Computed values

Formula  Method  Largest acousto-optic figure of merit for longitudinal sound [10⁻¹⁵ s³/kg]  Largest Brillouin figure n⁷p²/ρv [10⁻⁹ m² s/kg]  Change of the mean refractive index with pressure [10⁻³ per GPa]  Largest stress-optic coefficient [per TPa]
anti-K2NiF4-type Bi$_2$Ca$_4$O  r²SCAN+rVV10  7.30  257  1.73  17.22